First-principles data

- (100)-oriented NpCuPO surface (#129), 3.7 Å film: optPBE-vdW work function Φ 4.23 eV